Formula & Symmetry & Method & Result \\
\hline
LiHI$_{3}$ & #2 & r²SCAN+rVV10 & hole effective mass m$_{h}$* at 12° from [010] 0.87 m_0; hole effective mass at 12 degrees from the crystallographic a direction 1.3 m_0; hole effective mass m$_{h}$* at 9° from the (001) normal 5.3 m_0 \\
SrWN3 & C2/m & r²SCAN & hole effective mass at 5 degrees from the crystallographic a direction 0.92 m_0; hole effective mass along b 3.8 m_0; hole effective mass m$_{h}$* at 5° from the (001) normal 4.7 m_0 \\
SrMoO$_{6}$Se & #2 & r²SCAN & m$_{h}$* (11° from c) 8.2 m_0; effective hole mass 6° away from the [1$\bar{1}$0] direction 11 m_0; effective hole mass 27° away from the [110] direction 23 m_0 \\
Mo$_{3}$WSe$_{4}$S$_{4}$ & #156 & r²SCAN+rVV10 & m$_{h}$ (∥ ab) 0.79 m_0; c-axis hole effective mass 4.4 m_0 \\
CsCaBiCl6 & P312 & r²SCAN+rVV10 & m$_{h}$ (∥ ab) 12 m_0; c-axis hole effective mass 35 m_0 \\
C$_{10}$H$_{10}$BiN$_{11}$ & #36 & r²SCAN+rVV10 & hole effective mass along b 3.0 m_0; c-axis hole effective mass 4.5 m_0 \\
Sm$_{5}$As$_{2}$O$_{10}$Cl & #12 & r²SCAN & m$_{h}$* (8° from c) 3.6 m_0; hole effective mass at 8 degrees from the direction perpendicular to the bc plane 5.8 m_0; hole effective mass along b 8.6 m_0 \\
ZnRb$_{2}$O$_{2}$ & #72 & r²SCAN & hole effective mass along b 5.5 m_0; c-axis hole effective mass 6.3 m_0; hole effective mass along [100] 12 m_0 \\
SnCaTl$_{2}$Cl$_{6}$ & #146 & r²SCAN+rVV10 & m$_{h}$ (∥ ab) 2.1 m_0; c-axis hole effective mass 2.8 m_0 \\
Na3Ag5Cl8 & R-3m & r²SCAN & m$_{h}$ (∥ ab) 0.85 m_0; c-axis hole effective mass 0.87 m_0 \\
SrGa2As2 & P63/mmc & r²SCAN & m$_{h}$ (∥ ab) 0.49 m_0; c-axis hole effective mass 0.045 m_0 \\
ZrPbGeO$_{5}$ & #15 & r²SCAN & hole effective mass along b 0.76 m_0; hole effective mass at 19 degrees from the direction perpendicular to the bc plane 1.1 m_0; m$_{h}$* (19° from c) 2.5 m_0 \\
K2ThP2 & P-3m1 & r²SCAN+rVV10 & m$_{h}$ (∥ ab) 1.1 m_0; c-axis hole effective mass 8.5 m_0 \\
KI2 & C2/m & r²SCAN+rVV10 & effective hole mass 10° away from the [10$\bar{1}$] direction 0.21 m_0; hole effective mass along b 5.6 m_0; hole effective mass m$_{h}$* at 22° from the (001) normal 7.1 m_0 \\
Cs2KReO4 & I-4 & r²SCAN & m$_{h}$ (∥ ab) 14 m_0; c-axis hole effective mass 2.1 m_0 \\
C9H21Bi & Pc & r²SCAN+rVV10 & hole effective mass at 3 degrees from the crystallographic a direction 1.1 m_0; hole effective mass along b 18 m_0; hole effective mass m$_{h}$* at 3° from the (001) normal 19 m_0 \\